Computed values

- Ag$_2$HgZrSTe$_3$ (space group Cm, no. 8): r²SCAN cell volume V 501.8 Å³, number of formula units Z 2, volume per atom 31.36 Å³
- TiPt6Pd (space group P4/mmm): EAM (force field) cell volume V 121.6 Å³, number of formula units Z 1
- Ca2MgS3 (space group Immm): WC cell volume V 251.2 Å³, number of atoms in the cell 12
- TiPtSe$_4$ (space group P2/m, no. 10): r²SCAN+D3(BJ) conventional cell volume (6 atoms) 131.5 Å³